Calculated properties

compound; space group; system; theory; CBM depth below vacuum [eV]
MgCd2Se2Te; P3m1; (11-20) surface, 4.4 Å film; PBEsol; 3.53
magnesium metaphosphate; C2/c; (010) surface, 2 O termination above Mg, from the bulk band edges; HSE06; 2.97
Rb₂H₂Te; C2/c; (010) surface, 11.8 Å thick film; r²SCAN; 0.82
Ca3TeO6; P21/c; (001) surface, ending in O over Ca, from the bulk band edges; HSE06; 0.73
SnVO(PO₄); P1̄; (001) surface, a half layer of SnO termination above SnO, from the bulk band edges; r2SCAN+U; 3.47
α-sodium alanate; -; (001) surface, 2 H termination above NaAl, from the bulk band edges; HSE06; 1.39
K₃BS₃; P2₁/c; (101̄) surface, K termination above KS, from the bulk band edges; HSE06; 0.11
chalcopyrite BeSnAs₂; I4̄2d; (101) surface, Sn termination above As, from the bulk band edges; HSE06; 3.86